crystal  symmetry  case  method  remark  result
I-42d CdSnP2(110) on I-42d CuAlTe2(110)  -  -  r2SCAN+rVV10  -  ideal work of separation 1.39 J m⁻²; minimum film–substrate interatomic distance 2.22 Å; potential step due to the interface dipole 0.07 eV
cesium manganese telluride Cs₂Mn₃Te₄  No. 72  -  r2SCAN+rVV10 shifted to the HSE06 gap  -  refractive index na at 589 nm 2.51; refractive index nb at 589 nm 2.51; index of refraction for c-polarized light (589 nm) 2.43
magnesium zirconium titanium oxide MgZrTiO₅  No. 36  pressurized to 2 GPa  GGA-PBEsol  without LO-TO splitting  maximum zone-center phonon frequency (no LO-TO splitting) 752 cm⁻¹
chalcopyrite zinc silicon arsenide  -  uniaxial strain ∥ [001]: +2.4%  r²SCAN  -  hole effective mass mh* harmonically averaged over directions 0.183 m_e; E_strain 3.167 meV/atom; uniaxial stress (tension positive) 2.068 GPa
intermetallic Ti₂WFe  No. 123  -  r²SCAN  -  magnitude of ms(Ti) with SOC 0.47 Bohr magnetons; magnitude of ms(Fe) with SOC 2.02 Bohr magnetons
barium bismuth protactinium sulfide Ba₂BiPaS₆  No. 12  -  r2SCAN+rVV10  -  protactinium 5f occupation number per atom 1.7; band center ε_5f − E_VBM of occupied Pa states -1.11 eV; sulfur 3p occupation number per atom 4.8; band center ε_3p − E_VBM of occupied S states -1.62 eV
Ca₄(CN₂)N₂  No. 62  -  r²SCAN  -  shear modulus μ 32.2 GPa; E-modulus 83.9 GPa; ν 0.30; density ρ 2.70 g/cc; bulk modulus 69.3 GPa; elastic anisotropy (universal index) 0.75
C14H14Cl2Sn  C2/c  -  r2SCAN + spin-orbit coupling  -  spin-splitting energy ΔE (VB) 0.00 meV; coefficient α of the SOC-induced valence-band spin splitting 0.00 eV Å; spin-splitting energy ΔE (CB) 0.00 meV; spin-splitting coefficient αCB 0.00 eV Å
Mn₇GeN₂  No. 123  -  r²SCAN  -  unscreened free-carrier plasma energy ħω_p 3.41 eV; lowest of the three principal unscreened plasma energies 3.32 eV; first (lowest) plasmon energy 14.98 eV; solar absorptance of an opaque sample 48 %; visible light transmittance of a 10 nm film 29 %; width of the hyperbolic frequency range 0.00 eV
intermetallic Sc₂TaFe  No. 44  -  r²SCAN  -  log-log slope of magnetic moment versus volume 3.86; bulk modulus 91.4 GPa
HfTi3N4  Pm-3m  -  r²SCAN  -  Im ε_inter at ħω = 3 eV 1.6; Im ε_inter at ħω = 5 eV 6.4
P4/nmm NdOCl(001) on P4/nmm Ba2OTe(001)  -  -  r2SCAN+rVV10  -  work of separation W_sep 0.236 J m⁻²; shortest distance across the interface 3.45 Å; interfacial dipole shift 0.0380 eV
disodium tellurate  No. 55  ion: Cu, by: interstitial, directions: 1  HSE06 (on a learned potential's structures, which DFT didn't relax again where its forces were small, with any size correction from that potential's own relaxations, and in HSE06's lattice)  here with no correction for the supercell's size  copper interstitial migration energy along the most favorable pathway (HSE06) 0.55 eV
intermetallic Rh₂Pd₃Pt₂  No. 12  -  r²SCAN  -  spontaneous magnetization 0.52 T; spin polarization ratio at the Fermi level -9 %
nickel hafnium fluoride NiHfF₆  No. 225  -  r2SCAN+U  -  highest spin moment in any atom-centred sphere 1.77 Bohr magnetons
cesium indium bromide Cs₃In₂Br₉  No. 194  -  r2SCAN+rVV10  -  average on-site harmonic force constant for cesium 19 N/m; average on-site harmonic force constant for indium 141 N/m; average on-site harmonic force constant for bromine 56 N/m
sodium scandium chromium telluride Na₄Sc₃CrTe₈  No. 166  -  r2SCAN+rVV10  -  hole effective mass in the ab plane 0.30 m_e; hole eff. mass (c direction) 3.5 m_e
KRbTl2O2  Cm  -  GGA-PBEsol  -  minimum optical phonon frequency ω_min at the Γ point (imaginary modes negative) 49.61 cm⁻¹; average ε∞ 5.111; mean long-wavelength refractive index 2.261
NaLi2Sb  R3m  -  GGA-PBEsol  doubtful  minimum optical phonon frequency ω_min at the Γ point (imaginary modes negative) 108.6 cm⁻¹
intermetallic Eu₃Cu₈Sn₄  No. 186  -  r²SCAN  -  DOS at EF 0.53 per eV per atom
niobium nickel silicide Nb₉Ni₄Si  No. 140  -  r²SCAN  -  DOS at EF 0.93 per eV per atom
silicon-I  -  substitutional S impurity, in the growth regime where the defect forms most readily  r2SCAN with HSE06 band edges  further charges may be stable  formation energy (EF = Eg/2) 2.34 eV
platinum selenide PtSe  No. 131  electron carriers  HSE06 + spin-orbit coupling  -  peak relaxation-time-normalized power factor at 300 K with S at least 100 μV K⁻¹ in absolute value 4.0 ×10¹⁰ W/(m K² s); peak relaxation-time-normalized power factor at 600 K with S at least 100 μV K⁻¹ in absolute value 27 ×10¹⁰ W/(m K² s)
glaserite-type Rb₁.₅Na₀.₅RuO₄  -  neutral Rb monovacancy (6-fold site), supercell of 42 atoms  DD-r2SCANH  -  computed largest eigenvalue gap in the neighborhood of the Fermi level 2.841 eV; total spin moment ms of the cell 11 Bohr magnetons; largest on-site spin moment 1.113 Bohr magnetons